## Au3Pt in I4/mmm
PET-MAD-S 1.6 (machine-learned potential) results
conventional cell volume (Z = 2): 137.2 Å³